According to r2SCAN meta-GGA, ErNiAl₂ (Cmcm, No. 63) has a mean energy for a set of vacant lattice sites of 2.20 eV.

According to r²SCAN+D3(BJ), VMoS2Te2 (R3m) (on the lattice of WMoS2Te2) has a near-Fermi-level density of states (DOS, window half-width ≈ 0.2 eV) of 0.216 states/eV per atom, a spin polarization near the Fermi level of -29.57 % and a maximum local spin moment of 0.988 μB.

According to r2SCAN meta-GGA, LaMgPd₄Zn₂ (R3̄m, No. 166) has a 5d orbital population per La atom (occupied states) of 2.1, a DOS-weighted average of E − E_F over occupied La 5d states of -2.33 eV, a 4f orbital population per La atom (occupied states) of 0.2, a DOS-weighted average of E − E_F over occupied La 4f states of -2.14 eV, a 4d orbital population per Pd atom (occupied states) of 9.5 and a DOS-weighted average of E − E_F over occupied Pd 4d states of -3.27 eV.

At the r²SCAN+rVV10 level, an ordered Sn₀.₁₂₅Ge₀.₈₇₅Te(011̄5) slab (R3m, No. 160) (outermost layer 4 Te, subsurface 3 Ge and, on the other side, outermost layer 4 Ge, subsurface 4 Te) shows a γ_avg of 0.37 J m⁻² and a mean direction-averaged surface stress (tensile positive) of 0.3 N/m.

At the r²SCAN+rVV10 shifted to the HSE06 gap level, AsP₃ (R3m, No. 160) shows an ordinary index n_o at 589 nm (E ⊥ c) of 3.68 and a refractive index along the c axis at 589 nm of 2.99.

According to r²SCAN+D3(BJ), GaSe (C2/m, No. 12) has a min. optical phonon freq. at Γ (imag. as negative) of 52.35 cm⁻¹.

According to r²SCAN+rVV10, a-Ge–As–Se (42 at.% Ge, 28 at.% As and 30 at.% Se) (remark: a learned potential made the glass) has a site-averaged As Born charge of -0.46 e, a site-averaged Ge Born charge of 1.64 e and a site-averaged Se Born charge of -2.06 e.

According to HSE06 hybrid DFT, CsRb₂AlF₆ (R3̄m, No. 166) has a theoretical lowest direct bandgap of 7.68 eV and a theoretical band gap in the presence of spin-orbit coupling of 7.64 eV.

At the r²SCAN shifted to the HSE06 gap level, CdInF₅ (C2/c, No. 15) shows a refractive index along the c axis at 589 nm of 1.47, a refractive index along the b axis at 589 nm of 1.49 and an index of refraction for 589 nm light polarized perpendicular to the bc-plane of 1.49.

At the r2SCAN meta-GGA level, the Mössbauer hyperfine parameters of 121Sb in Y₃SbO₇ (Cmcm, No. 63) shows a Sb Mössbauer isomer shift with respect to InSb of 8.19 mm/s, a Sb quadrupole interaction eQV_zz of -5.86 mm/s, a V_zz at the Sb nucleus of 13.4 ×10²¹ V/m² and a Sb quadrupolar asymmetry parameter η_Q of 0.32.

At the HSE06 hybrid DFT level, F replacing O in Na₁₄Cd₂O₉ (P3̄, No. 147) (1a position with (x, y, z) = (0, 0, 0)) shows a trap level E_t − E_v (1+/0) of 2.79 eV and a trap depth E_c − E_t (1+/0) of 0.09 eV.

At the r²SCAN with HSE06 band edges level, F on O's site in BaSnSi3O9 (P-6c2) (site 12l at 0.09 0.41 0.11, in the growth that favours it most) shows a formation energy at the VBM for charge state +1 of -2.12 eV, a formation energy at the VBM for charge state 0 of 2.69 eV and a formation energy at the VBM for charge state -1 of 7.00 eV.

According to r²SCAN+rVV10, KTc₂O₂F₉ (P2/c, No. 13) has a magnetic polarization J of 0.12 T.

According to HSE06 hybrid DFT, Ir_Ni substitutional defect at the interface between NiSi(010) and Si(001) (1.69×10¹⁴/cm²) (remark: an idealized interface; the same calculation in r2SCAN failed its lab check) has an interfacial segregation energy relative to bulk NiSi of -0.45 eV and an n-SBH shift relative to the undoped interface of 0.07 eV.

According to DFT-LDA, C10H6Se2 (P-1) (at 1 GPa) has a theoretical minimum direct band gap of 2.258 eV.

According to r2SCAN meta-GGA, Ba₆Ag₅Ga (Immm, No. 71) has a plasma frequency ω_p of 2.87 eV, a Fermi velocity v_F (rms) of 3.52 ×10⁵ m/s, a figure of merit ρ_0λ of 23.0 ×10⁻¹⁶ Ω m², a lowest free-carrier plasma energy of 2.57 eV, a maximum plasma frequency of 3.28 eV and a resistivity–mean free path product along the best axis of 18.2 ×10⁻¹⁶ Ω m².